| Compound | Space group | System | Method | Result |
|---|---|---|---|---|
| Cu2InCrO4 | P-3m1 | - | r²SCAN+U | saturation magnetic polarisation Js 0.36 T |
| AuAg(100) surface | Pmma | 11.9 Å thin film | AM05 | density of states N(E) averaged over approximately EF ± 0.2 eV 0.301 states/eV per atom |
| Ca3Ir | Cmcm | - | r²SCAN+rVV10 | D(EF) 0.55 per eV per atom |
| Ac3Al4Sn2 | C2/m | - | r²SCAN | V/N 28.7 A^3/atom |